DFT results

| Crystal | Space group | Method | Remark | Result | experiment |
|---|---|---|---|---|---|
| Zr2N2S | P63/mmc | r2SCAN | - | largest principal effective mass of holes 0.57 m₀; vertical energy spacing from the valence band edge to the next band below 0.86 eV; smallest vertical gap to the next band up among states near the conduction band edge 0.38 eV; minimum energy spacing between the highest and second-highest valence bands near the band edge 0.70 eV | - |
| SnMoO4 | I41/a | r2SCAN | - | largest principal effective mass of holes 2.56 m₀; vertical energy spacing from the valence band edge to the next band below 0.76 eV; smallest vertical gap to the next band up among states near the conduction band edge 0.43 eV; minimum energy spacing between the highest and second-highest valence bands near the band edge 0.34 eV | - |
| bismuth zinc titanate | I4mm | r2SCAN | - | largest principal effective mass of holes 10.88 m₀; vertical energy spacing from the valence band edge to the next band below 0.07 eV; smallest vertical gap to the next band up among states near the conduction band edge 0.50 eV; minimum energy spacing between the highest and second-highest valence bands near the band edge 0.00 eV | - |
| zinc phosphorus triselenide | P-1 | r2SCAN | - | largest principal effective mass of holes 2.34 m₀; vertical energy spacing from the valence band edge to the next band below 0.51 eV; smallest vertical gap to the next band up among states near the conduction band edge 0.13 eV; minimum energy spacing between the highest and second-highest valence bands near the band edge 0.28 eV; ⟨m_h*⟩ parallel to the layers (r²SCAN) 1.08 m₀ | - |
| Ba3Ag2Te4 | Cm | r²SCAN+rVV10 | or more | largest principal effective mass of holes 50 m₀ | - |
| hexagonal indium zinc sulfide | P63mc | a calculation of effective masses (r²SCAN on HSE06+D3's structure, without spin-orbit coupling) | or more | largest principal effective mass of holes 50 m₀ | - |
| alpha-germanium monotelluride | R3m | r²SCAN+rVV10 | - | largest principal effective mass of holes 0.22 m₀; vertical energy spacing from the valence band edge to the next band below 1.61 eV; smallest vertical gap to the next band up among states near the conduction band edge 0.23 eV; minimum energy spacing between the highest and second-highest valence bands near the band edge 1.47 eV; average effective mass of the heavier carrier 0.18 m₀ | hole mass 0.3 m_e (2e+20 carriers per cm³, density-of-states) |
| calcite-type InBO3 | R-3c | r2SCAN | - | largest principal effective mass of holes 4.03 m₀; vertical energy spacing from the valence band edge to the next band below 0.57 eV; smallest vertical energy difference between the electron band and the next band near the CB edge 3.39 eV; minimum energy spacing between the highest and second-highest valence bands near the band edge 0.19 eV | - |